First-principles data

Within r²SCAN, monoclinic KLa2NbO6 (C2/m, #12) (temp. 300 K) is found to have a κ_L ∥ a (within one 100 nm grain) of 2.9 W/(m·K), a b-axis lattice thermal conductivity of a single 100 nm grain of 3.3 W/(m·K) and a c-axis κ_ph within one 100 nm crystallite of 2.2 W/(m·K).
Within r²SCAN+rVV10, Ag3NbSe2S2 (Cmm2) (at 300 K) is found to have a κ_L ∥ a (within one 100 nm grain) of 1.0 W/(m·K), a b-axis lattice thermal conductivity of a single 100 nm grain of 1.1 W/(m·K) and a c-axis κ_ph within one 100 nm crystallite of 1.0 W/(m·K).
Within r²SCAN, Nd3AgSiS7 (P63) (at 300 K) is found to have a κ_L ∥ a (within one 100 nm grain) of 1.1 W/(m·K), a b-axis lattice thermal conductivity of a single 100 nm grain of 1.1 W/(m·K) and a c-axis κ_ph within one 100 nm crystallite of 2.6 W/(m·K).
orthorhombic indium oxyhydroxide (Pmn2_1, #31) (temp. 600 K) was studied in r²SCAN, where its κ_L ∥ a (within one 100 nm grain) equals 7.0 W/(m·K), its b-axis lattice thermal conductivity of a single 100 nm grain equals 4.0 W/(m·K) and its c-axis κ_ph within one 100 nm crystallite equals 5.0 W/(m·K).